DFT results

r2SCAN meta-GGA run on BaAu4Sn12 (Im-3, No. 204) finished: Drude plasma frequency = 3.02 eV, Fermi-surface rms average of v_F = 5.30 ×10⁵ m/s, ρ_0λ product = 31.2 ×10⁻¹⁶ Ω m²
r2SCAN+rVV10 run on CaLa2As2 (P4/mbm, No. 127) finished: Drude plasma frequency = 1.65 eV, Fermi-surface rms average of v_F = 3.04 ×10⁵ m/s, ρ_0λ product = 57.7 ×10⁻¹⁶ Ω m², lowest plasma frequency ω_p = 1.50 eV, highest plasma frequency ω_p in any direction = 1.71 eV, resistivity scaling figure of merit ρλ for the best axis = 50.6 ×10⁻¹⁶ Ω m²
r2SCAN meta-GGA run on TiTaMoRu (F-43m, No. 216) finished: Drude plasma frequency = 5.79 eV, Fermi-surface rms average of v_F = 4.66 ×10⁵ m/s, ρ_0λ product = 7.80 ×10⁻¹⁶ Ω m²
r2SCAN meta-GGA run on Ba2Ag3Au4In (P-4m2, No. 115) finished: Drude plasma frequency = 4.15 eV, Fermi-surface rms average of v_F = 7.35 ×10⁵ m/s, ρ_0λ product = 21.7 ×10⁻¹⁶ Ω m², lowest plasma frequency ω_p = 2.75 eV, highest plasma frequency ω_p in any direction = 4.69 eV, resistivity scaling figure of merit ρλ for the best axis = 17.3 ×10⁻¹⁶ Ω m²
r2SCAN meta-GGA run on Sr8Fe3N8 (C2/m) finished: Drude plasma frequency = 0.61 eV, Fermi-surface rms average of v_F = 1.19 ×10⁵ m/s, ρ_0λ product = 181 ×10⁻¹⁶ Ω m², lowest plasma frequency ω_p = 0.53 eV, highest plasma frequency ω_p in any direction = 0.69 eV, resistivity scaling figure of merit ρλ for the best axis = 152 ×10⁻¹⁶ Ω m²
r2SCAN meta-GGA run on Ba3ZrRuO7 (I4mm, No. 107) finished: Drude plasma frequency = 1.68 eV, Fermi-surface rms average of v_F = 3.44 ×10⁵ m/s, ρ_0λ product = 63.3 ×10⁻¹⁶ Ω m², lowest plasma frequency ω_p = 0.06 eV, highest plasma frequency ω_p in any direction = 2.06 eV, resistivity scaling figure of merit ρλ for the best axis = 42.2 ×10⁻¹⁶ Ω m²
r2SCAN meta-GGA run on Mg3RhAu2Ga3 (P-62m, No. 189) finished: Drude plasma frequency = 5.07 eV, Fermi-surface rms average of v_F = 7.38 ×10⁵ m/s, ρ_0λ product = 16.5 ×10⁻¹⁶ Ω m², lowest plasma frequency ω_p = 4.33 eV, highest plasma frequency ω_p in any direction = 5.40 eV, resistivity scaling figure of merit ρλ for the best axis = 16.1 ×10⁻¹⁶ Ω m²
r2SCAN meta-GGA run on Sc3MgAl2 (P4/mmm) finished: Drude plasma frequency = 3.16 eV, Fermi-surface rms average of v_F = 3.58 ×10⁵ m/s, ρ_0λ product = 19.3 ×10⁻¹⁶ Ω m², lowest plasma frequency ω_p = 2.84 eV, highest plasma frequency ω_p in any direction = 3.30 eV, resistivity scaling figure of merit ρλ for the best axis = 16.6 ×10⁻¹⁶ Ω m²
r2SCAN+rVV10 run on Ba2Ag4GeBi3 (P-4m2, No. 115) finished: Drude plasma frequency = 3.51 eV, Fermi-surface rms average of v_F = 5.66 ×10⁵ m/s, ρ_0λ product = 24.4 ×10⁻¹⁶ Ω m², lowest plasma frequency ω_p = 2.34 eV, highest plasma frequency ω_p in any direction = 3.96 eV, resistivity scaling figure of merit ρλ for the best axis = 19.7 ×10⁻¹⁶ Ω m²
r2SCAN meta-GGA run on Ca2Rh12Si7 (P-6, No. 174) finished: Drude plasma frequency = 1.96 eV, Fermi-surface rms average of v_F = 2.13 ×10⁵ m/s, ρ_0λ product = 30.8 ×10⁻¹⁶ Ω m², lowest plasma frequency ω_p = 1.77 eV, highest plasma frequency ω_p in any direction = 2.30 eV, resistivity scaling figure of merit ρλ for the best axis = 19.8 ×10⁻¹⁶ Ω m²
r2SCAN meta-GGA run on U2OsC2 (I4/mmm) finished: Drude plasma frequency = 2.63 eV, Fermi-surface rms average of v_F = 3.38 ×10⁵ m/s, ρ_0λ product = 26.4 ×10⁻¹⁶ Ω m², lowest plasma frequency ω_p = 0.63 eV, highest plasma frequency ω_p in any direction = 3.20 eV, resistivity scaling figure of merit ρλ for the best axis = 18.2 ×10⁻¹⁶ Ω m²
r2SCAN meta-GGA run on NiGe2 (Cmce, No. 64) finished: Drude plasma frequency = 5.18 eV, Fermi-surface rms average of v_F = 6.47 ×10⁵ m/s, ρ_0λ product = 12.9 ×10⁻¹⁶ Ω m², lowest plasma frequency ω_p = 3.59 eV, highest plasma frequency ω_p in any direction = 5.90 eV, resistivity scaling figure of merit ρλ for the best axis = 10.6 ×10⁻¹⁶ Ω m²
r2SCAN meta-GGA run on Y2Ni2Al (C2/c, No. 15) finished: Drude plasma frequency = 2.91 eV, Fermi-surface rms average of v_F = 2.78 ×10⁵ m/s, ρ_0λ product = 17.7 ×10⁻¹⁶ Ω m², lowest plasma frequency ω_p = 2.50 eV, highest plasma frequency ω_p in any direction = 3.28 eV, resistivity scaling figure of merit ρλ for the best axis = 14.9 ×10⁻¹⁶ Ω m²
r2SCAN meta-GGA run on Ag4As (I4/m, No. 87) finished: Drude plasma frequency = 4.87 eV, Fermi-surface rms average of v_F = 6.82 ×10⁵ m/s, ρ_0λ product = 15.9 ×10⁻¹⁶ Ω m², lowest plasma frequency ω_p = 4.17 eV, highest plasma frequency ω_p in any direction = 5.18 eV, resistivity scaling figure of merit ρλ for the best axis = 14.7 ×10⁻¹⁶ Ω m²
r2SCAN meta-GGA run on WPd6Ag (P4/mmm, No. 123) finished: Drude plasma frequency = 3.27 eV, Fermi-surface rms average of v_F = 4.43 ×10⁵ m/s, ρ_0λ product = 23.7 ×10⁻¹⁶ Ω m², lowest plasma frequency ω_p = 1.57 eV, highest plasma frequency ω_p in any direction = 3.85 eV, resistivity scaling figure of merit ρλ for the best axis = 17.4 ×10⁻¹⁶ Ω m²
r2SCAN meta-GGA run on AuZn (I41/amd, No. 141) finished: Drude plasma frequency = 7.45 eV, Fermi-surface rms average of v_F = 13.7 ×10⁵ m/s, ρ_0λ product = 12.6 ×10⁻¹⁶ Ω m², lowest plasma frequency ω_p = 5.73 eV, highest plasma frequency ω_p in any direction = 8.18 eV, resistivity scaling figure of merit ρλ for the best axis = 10.8 ×10⁻¹⁶ Ω m²
r2SCAN meta-GGA run on La2Ag3ZnGa4 (P-4m2, No. 115) finished: Drude plasma frequency = 4.84 eV, Fermi-surface rms average of v_F = 6.41 ×10⁵ m/s, ρ_0λ product = 14.1 ×10⁻¹⁶ Ω m², lowest plasma frequency ω_p = 4.05 eV, highest plasma frequency ω_p in any direction = 5.18 eV, resistivity scaling figure of merit ρλ for the best axis = 12.3 ×10⁻¹⁶ Ω m²
r2SCAN meta-GGA run on Sc2TiN3 (I4/mmm, No. 139) finished: Drude plasma frequency = 4.87 eV, Fermi-surface rms average of v_F = 6.56 ×10⁵ m/s, ρ_0λ product = 14.0 ×10⁻¹⁶ Ω m², lowest plasma frequency ω_p = 4.82 eV, highest plasma frequency ω_p in any direction = 4.89 eV, resistivity scaling figure of merit ρλ for the best axis = 13.6 ×10⁻¹⁶ Ω m²
r2SCAN meta-GGA run on Ba4Hg3In (I4/mmm, No. 139) finished: Drude plasma frequency = 3.68 eV, Fermi-surface rms average of v_F = 5.38 ×10⁵ m/s, ρ_0λ product = 20.7 ×10⁻¹⁶ Ω m², lowest plasma frequency ω_p = 3.61 eV, highest plasma frequency ω_p in any direction = 3.71 eV, resistivity scaling figure of merit ρλ for the best axis = 20.1 ×10⁻¹⁶ Ω m²
r2SCAN meta-GGA run on Zn4Ga2Al (R-3m) finished: Drude plasma frequency = 9.25 eV, Fermi-surface rms average of v_F = 13.4 ×10⁵ m/s, ρ_0λ product = 8.24 ×10⁻¹⁶ Ω m², lowest plasma frequency ω_p = 8.85 eV, highest plasma frequency ω_p in any direction = 9.98 eV, resistivity scaling figure of merit ρλ for the best axis = 7.82 ×10⁻¹⁶ Ω m²
r2SCAN meta-GGA run on Ti4NbN (C2/c, No. 15) finished: Drude plasma frequency = 2.23 eV, Fermi-surface rms average of v_F = 2.02 ×10⁵ m/s, ρ_0λ product = 21.7 ×10⁻¹⁶ Ω m², lowest plasma frequency ω_p = 2.02 eV, highest plasma frequency ω_p in any direction = 2.56 eV, resistivity scaling figure of merit ρλ for the best axis = 16.8 ×10⁻¹⁶ Ω m²
r2SCAN meta-GGA run on Ba3Ag3Zn8 (Immm, No. 71) finished: Drude plasma frequency = 3.67 eV, Fermi-surface rms average of v_F = 4.89 ×10⁵ m/s, ρ_0λ product = 20.1 ×10⁻¹⁶ Ω m², lowest plasma frequency ω_p = 2.59 eV, highest plasma frequency ω_p in any direction = 4.46 eV, resistivity scaling figure of merit ρλ for the best axis = 15.1 ×10⁻¹⁶ Ω m²
r2SCAN meta-GGA run on YPd3Al2 (P6/mmm, No. 191) finished: Drude plasma frequency = 5.54 eV, Fermi-surface rms average of v_F = 6.59 ×10⁵ m/s, ρ_0λ product = 11.4 ×10⁻¹⁶ Ω m², lowest plasma frequency ω_p = 4.05 eV, highest plasma frequency ω_p in any direction = 7.70 eV, resistivity scaling figure of merit ρλ for the best axis = 6.64 ×10⁻¹⁶ Ω m²
r2SCAN meta-GGA run on Ni2Pd (Pnma, No. 62) finished: Drude plasma frequency = 4.83 eV, Fermi-surface rms average of v_F = 3.25 ×10⁵ m/s, ρ_0λ product = 9.96 ×10⁻¹⁶ Ω m², lowest plasma frequency ω_p = 4.34 eV, highest plasma frequency ω_p in any direction = 5.10 eV, resistivity scaling figure of merit ρλ for the best axis = 7.98 ×10⁻¹⁶ Ω m²
r2SCAN meta-GGA run on LaIr2As2 (P4/nmm, No. 129) finished: Drude plasma frequency = 3.35 eV, Fermi-surface rms average of v_F = 4.37 ×10⁵ m/s, ρ_0λ product = 20.6 ×10⁻¹⁶ Ω m², lowest plasma frequency ω_p = 2.94 eV, highest plasma frequency ω_p in any direction = 3.54 eV, resistivity scaling figure of merit ρλ for the best axis = 17.7 ×10⁻¹⁶ Ω m²
r2SCAN meta-GGA run on C14 Laves phase BaMg2 finished: Drude plasma frequency = 2.99 eV, Fermi-surface rms average of v_F = 3.92 ×10⁵ m/s, ρ_0λ product = 23.4 ×10⁻¹⁶ Ω m², highest plasma frequency ω_p in any direction = 3.39 eV, resistivity scaling figure of merit ρλ for the best axis = 18.3 ×10⁻¹⁶ Ω m²
r2SCAN meta-GGA run on Sr6Ag5Au (Cmmm) finished: Drude plasma frequency = 5.07 eV, Fermi-surface rms average of v_F = 6.13 ×10⁵ m/s, ρ_0λ product = 12.6 ×10⁻¹⁶ Ω m², lowest plasma frequency ω_p = 4.96 eV, highest plasma frequency ω_p in any direction = 5.16 eV, resistivity scaling figure of merit ρλ for the best axis = 12.3 ×10⁻¹⁶ Ω m²
r2SCAN meta-GGA run on La2Pd3PtGa4 (P-4m2, No. 115) finished: Drude plasma frequency = 4.28 eV, Fermi-surface rms average of v_F = 4.55 ×10⁵ m/s, ρ_0λ product = 13.1 ×10⁻¹⁶ Ω m², lowest plasma frequency ω_p = 2.82 eV, highest plasma frequency ω_p in any direction = 4.85 eV, resistivity scaling figure of merit ρλ for the best axis = 10.1 ×10⁻¹⁶ Ω m²
r2SCAN meta-GGA run on La2Ru2Si (C2/c, No. 15) finished: Drude plasma frequency = 2.48 eV, Fermi-surface rms average of v_F = 2.90 ×10⁵ m/s, ρ_0λ product = 25.5 ×10⁻¹⁶ Ω m², lowest plasma frequency ω_p = 1.89 eV, highest plasma frequency ω_p in any direction = 2.90 eV, resistivity scaling figure of merit ρλ for the best axis = 19.8 ×10⁻¹⁶ Ω m²
r2SCAN meta-GGA run on Ca3Mg2Zn7 (R-3m) finished: Drude plasma frequency = 5.30 eV, Fermi-surface rms average of v_F = 7.09 ×10⁵ m/s, ρ_0λ product = 13.1 ×10⁻¹⁶ Ω m², lowest plasma frequency ω_p = 5.14 eV, highest plasma frequency ω_p in any direction = 5.38 eV, resistivity scaling figure of merit ρλ for the best axis = 13.1 ×10⁻¹⁶ Ω m²
r2SCAN meta-GGA run on Y3Cu4Si4 (Immm, No. 71) finished: Drude plasma frequency = 3.14 eV, Fermi-surface rms average of v_F = 5.72 ×10⁵ m/s, ρ_0λ product = 30.4 ×10⁻¹⁶ Ω m², lowest plasma frequency ω_p = 2.43 eV, highest plasma frequency ω_p in any direction = 3.89 eV, resistivity scaling figure of merit ρλ for the best axis = 21.8 ×10⁻¹⁶ Ω m²
r2SCAN meta-GGA run on Ca2Cu2As3 (Cmcm) finished: Drude plasma frequency = 2.67 eV, Fermi-surface rms average of v_F = 4.08 ×10⁵ m/s, ρ_0λ product = 30.0 ×10⁻¹⁶ Ω m², lowest plasma frequency ω_p = 1.57 eV, highest plasma frequency ω_p in any direction = 3.83 eV, resistivity scaling figure of merit ρλ for the best axis = 15.7 ×10⁻¹⁶ Ω m²